Calculated properties

1. LiMgInBr₆ (space group P3̄1c): r²SCAN+rVV10 energy above hull 25 meV/atom, cohesive energy 3.04 eV/atom, density 4.33 g/cm³
2. Ba₆Ge₁₄OsSi₉O₅₄ (space group Pm): DFT (r2SCAN) calculated band gap 1.57 eV
3. BeGeSb₂ (114) surface (space group I4̄2d): r²SCAN+rVV10 surface semilocal electron affinity 4.36 eV, surface semilocal ionisation energy 4.53 eV
4. CaNa₂I₄ (space group C2/m): hybrid DFT (HSE06) (remark: doubtful) hole mass (harmonic mean over directions) 0.930 m_e
5. Ti₅Al₂Sn (space group Fmmm): DFT (r2SCAN) (remark: the magnetic order is undecided) largest atomic moment 0.77 μB, magnetisation 0.00 T, size of the spin polarisation at Fermi level 0.00 %, lead of parallel spins over the best other order -10 meV per magnetic atom
6. Ca₂ZnN₂ (space group I4/mmm): r²SCAN+SOC (remark: The undoped crystal's own electrons and holes change the coefficient by 10 μV/K or more up to 10¹⁹ per cm³ at 900 K, and the second set's often at heavier doping and lower temperature too. Those values hang on the gap, and on giving electrons and holes the same relaxation time. r2SCAN usually makes a gap too narrow. HSE06 gives these bands a gap of 1.63 eV) undoped Seebeck coefficient (600 K) 20 μV/K, undoped Seebeck coefficient (900 K) 9 μV/K
7. P2₁3 RhSi(100) on Aea2 Si₂CN₄(100): r²SCAN+rVV10 (remark: this method failed a lab check: work of separation) work of separation 1.39 J/m²
8. Pd₅CuAu₆ (space group Immm): DFT (r2SCAN) interband ε2 (0.5 eV) 37, interband ε2 (0.75 eV) 28, interband ε2 (1 eV) 26, interband ε2 (1.25 eV) 24, interband ε2 (1.5 eV) 21, interband ε2 (2 eV) 15
9. CsGeSbTe₃ (space group P2₁/m): r²SCAN+rVV10 calculated band gap 0.74 eV
10. Ag₂PdF₄ (space group I4/mmm): r²SCAN+rVV10 net moment 0.00 μB per atom
11. Ca₅Au₄Ga (space group P4/mmm): DFT (r2SCAN) width of hyperbolic range 0.00 eV, mean interband ε2 from 800 to 2500 nm 19
12. Mg2HfO4 (space group C2/m): DFT (r2SCAN) rms displacement along one axis at 298 K (Mg) 0.073 Å, rms displacement along one axis at 298 K (Hf) 0.063 Å, rms displacement along one axis at 298 K (O) 0.077 Å